Computed values

HSE06 + SOC run on CdCN3H6I3 (Cc, monoclinic), negative charge carriers (e⁻) finished: Seebeck coefficient at 600 K (doping 1e+18 per cm³) = -475 μV/K, Seebeck coefficient at 600 K (doping 1e+19 per cm³) = -281 μV/K, Seebeck coefficient at 600 K (doping 1e+20 per cm³) = -118 μV/K, Seebeck coefficient at 600 K (doping 1e+21 per cm³) = -59 μV/K
r²SCAN run on Pd12Pt3Ag (P4/mmm, tetragonal) finished: resistivity times mean free path along worst axis = 11.5 ×10⁻¹⁶ Ω m², spin polarisation of current = 13 %
r²SCAN+rVV10 run on Pm-3m RuAl(100) on a P-421m BaTe3(100) substrate (remark: this method failed a lab check: work of separation) finished: work of separation = 3.15 J/m²
r²SCAN run on Ba6In2O (P21/c), neutral Ba vacancy (site 2 of 3), 36-atom cell finished: density of states within about 0.4 eV of the Fermi level = 0.957 states/eV per atom
HSE06 + SOC run on Ca2MgSb2 (Cmc21, orthorhombic) finished: undoped conductivity over relaxation time (a, 600 K) = 0.0012 ×10¹⁸ per Ω m s, undoped conductivity over relaxation time (a, 900 K) = 0.036 ×10¹⁸ per Ω m s, undoped conductivity over relaxation time (b, 600 K) = 0.00044 ×10¹⁸ per Ω m s, undoped conductivity over relaxation time (b, 900 K) = 0.013 ×10¹⁸ per Ω m s, undoped conductivity over relaxation time (c, 600 K) = 0.00076 ×10¹⁸ per Ω m s, undoped conductivity over relaxation time (c, 900 K) = 0.020 ×10¹⁸ per Ω m s
r²SCAN run on SrAlSiH (P3m1, trigonal) finished: gap slope with pressure = -23.7 meV/GPa, calculated gap slope with log volume = 1.23 eV, calculated least direct gap slope with log volume = -0.85 eV, hydrostatic bulk modulus = 51.8 GPa
r²SCAN+rVV10 run on Cs2SnTe4 (Pnma, orthorhombic) finished: bulk over shear modulus = 1.63, longitudinal sound speed = 2.42 km/s, transverse sound speed = 1.40 km/s, mean sound speed = 1.56 km/s, Debye temperature = 134 K, minimum lattice thermal conductivity = 0.24 W/(m K)
r²SCAN run on WC-type TaN, dilute Ba(Ta) finished: heat of solution at saturation = 8.51 eV, change of volume = 12.8 Å³ per solute atom
r²SCAN+rVV10 run on Rb2PaAt6 (Fm-3m, cubic) finished: electrons per atom (filled shells, Rb 4p) = 6.0, band centre from the valence band top (filled shells, Rb 4p) = -11.99 eV, electrons per atom (filled shells, Pa 6d) = 2.5, band centre from the valence band top (filled shells, Pa 6d) = -3.77 eV, electrons per atom (filled shells, Pa 5f) = 1.9, band centre from the valence band top (filled shells, Pa 5f) = -0.78 eV
GW (G₀W₀@r²SCAN) run on Ga2Se2S (Cm) finished: calculated band gap = 2.0 eV
r²SCAN + SOC run on KNaThF6 (P-3, trigonal), positive charge carriers (holes) (remark: The holes are so heavy that they may hop rather than move in bands, which the calculation assumes) finished: Seebeck coefficient at 600 K (doping 1e+18 per cm³) = 861 μV/K, Seebeck coefficient at 600 K (doping 1e+19 per cm³) = 662 μV/K, Seebeck coefficient at 600 K (doping 1e+20 per cm³) = 464 μV/K, Seebeck coefficient at 600 K (doping 1e+21 per cm³) = 263 μV/K
SOGGA11-X run on AgCOBr (Pmn21, orthorhombic) finished: calculated band gap = 5.9 eV